Computed values

KNb3O8 in Cmcm was studied in B3LYP (remark: the highest of several in any direction), where its ω_LO(Γ) equals 1006 1/cm.